First-principles data

DFT-PBEsol predicts that CsKH$_2$ in No. 160 (remark: without LO-TO splitting) has a maximum zone-center phonon frequency (no LO-TO splitting) of 743 cm⁻¹. DFT-r2SCAN gives Sr(NH$_2$)$_2$ in No. 141 a calculated electronic band gap of 2.79 eV. r2SCAN+rVV10 predicts that InCl$_5$ in No. 10 has an energy above the convex hull of 74 meV/atom, an atomisation energy per atom of 2.50 eV per atom and a mass density of 2.95 g/cm3. DFT-r2SCAN gives Zr2PtP in P21/m a NN Pt–P separation of 2.53 Å, a NN Zr–P separation of 2.69 Å and a NN Zr–Pt separation of 2.73 Å. DFT-r2SCAN predicts that LaAgZn$_2$Al in No. 44 has a L* of 80, an a* value of -2, a CIELAB b* of 5 and a chroma in the CIE L*a*b* colour space of 6. DFT-r2SCAN gives Zr$_2$Pt$_3$Zn in No. 99 a reflectance at 450 nm of 46 %, a reflectance at 550 nm of 48 %, a reflectance at 633 nm of 44 % and a reflectance at 650 nm of 44 %. DFT-HSE06 gives the tin–magnesium complex (SnSi–MgSi) in quartz (SiO$_2$) in No. 154 (remark: the host may rearrange around Mg_Si–Sn_Si(0)) a metastable donor level (+/0) above E$_v$ of 0.06 eV and a metastable donor level (+/0) below E$_c$ of 7.72 eV. PET-OMat-S (machine-learned potential) predicts that InAl3P2As2 in Amm2 (+3.6% uniaxial strain along [100]) has a mean phonon thermal conductivity κ$_{ph}$ at a temperature of 300 K of 22.05 W/m·K and a Tr(κ$_L$)/3 at room temperature with zero isotopic mass variance of 22.08 W/m·K. HSE06 with spin–orbit coupling predicts that electrons in CdInSbSe in R3m has a Seebeck coefficient (1e+18 cm⁻³ doping, 600 K) of -167 μV K⁻¹ and a Seebeck coefficient (1e+19 cm⁻³ doping, 600 K) of -106 μV K⁻¹. r2SCAN+rVV10 gives MoN (10-10) (P6$_3$mc)/Ir (100) (Fm-3m) an interfacial work of separation of 4.35 J/m^2 and a shortest distance across the interface of 1.97 Å. DFT-HSE06 gives LiAgGa$_2$O$_4$ in No. 7 a calculated electronic band gap of 2.60 eV. PET-OMat-S (machine-learned potential) predicts that Zr$_5$Co in No. 123 (shear strain of +3% between the [100] and [001] directions) has a softest optical mode frequency at q = 0 (negative if unstable) of 50.41 cm⁻¹.